Formula  Symmetry  Functional  Result
BaDy2PdO5  P4/mbm  HSE06 hybrid DFT  cell volume V 247.1 Å³; number of formula units Z 2; volume per atom 13.73 Å³
K2NpBr2Cl4  C2/m  r²SCAN+rVV10  volume of the unit cell 560.9 Å³; number of atoms in the cell 18; volume per atom 31.16 Å³
ScGe2  Cmcm  r2SCAN meta-GGA  cell volume 220.9 Å³; number of atoms in the cell 12
Th2PuO6  P-3m1, no. 164  r2SCAN meta-GGA  volume of the conventional unit cell 127.4 Å³; number of formula units Z 1
HfZr3Cu2  P4mm, no. 99  vdW-DF3-opt1  unit cell volume 111.4 Å³; number of formula units Z 1
high-temperature cubic Ni3Sn  -  OFR2  unit cell volume 200.1 Å³; number of atoms in the cell 16
Ti5NbCo6  Immm, no. 71  DFT (PBEsol)  unit cell volume 304.6 Å³; number of formula units Z 2
Tm4MgS7  Cm  r2SCAN meta-GGA  volume of the unit cell (Z = 2) 509.0 Å³
Bi2SiTeO8  P-1, no. 2  r²SCAN+rVV10  unit cell volume 138.6 Å³; number of atoms in the cell 12
Rb2CdNp2Se6  C2/m, no. 12  r²SCAN+rVV10  unit-cell volume 715.0 Å³; number of formula units Z 2
CuZn2AlSe4  I-42m, no. 121  r2SCAN meta-GGA  conventional cell volume 354.7 Å³; number of atoms in the cell 16
ordered Hf0.25Ti0.75S2  P-4m2, no. 115  SevenNet-0 (machine-learned potential)  conventional cell volume (12 atoms) 220.8 Å³
alumotantite (aluminium tantalate)  -  MACE-MPA-0+D3(BJ) (machine-learned potential)  cell volume 244.1 Å³; number of atoms in the cell 24
KLiWO4 (lithium potassium tungstate)  I-4, no. 82  r2SCAN meta-GGA  cell volume V (14 atoms) 266.7 Å³
CrO3 (chromium(VI) oxide)  Ama2, no. 40  PBE+D3(BJ)  unit cell volume (16 atoms) 233.1 Å³; volume per atom 14.57 Å³
InTe  Pm-3m  DFT (PBE)  unit cell volume 58.62 Å³; number of atoms in the cell 2
YF3 (yttrium trifluoride)  Pmmn, no. 59  r2SCAN meta-GGA  volume of the unit cell 93.04 Å³; number of atoms in the cell 8
rock-salt YN  Fm-3m  DFT (PBEsol)  conventional cell volume (8 atoms) 114.4 Å³
In3GaB2As6  P3m1  PET-OMat-S+D3(BJ) (machine-learned potential)  unit cell volume (12 atoms) 267.3 Å³; volume per atom 22.28 Å³
KBaSb  F-43m  DFT-LDA  volume of the conventional unit cell (12 atoms) 517.5 Å³
SmRh4B4  P42/nmc  r2SCAN meta-GGA  volume of the unit cell (18 atoms) 212.0 Å³
MgIn2S4 (magnesium indium sulfide)  Fd-3m, no. 227  DFT (PBEsol)  unit cell volume 1244 Å³; number of atoms in the cell 56
beta-osmium tetraphosphide  P-1, no. 2  r2SCAN meta-GGA  volume of the unit cell 235.1 Å³; number of atoms in the cell 15
θ-TaN  P-6m2  r2SCAN meta-GGA  volume of the conventional unit cell (2 atoms) 21.54 Å³; volume per atom 10.77 Å³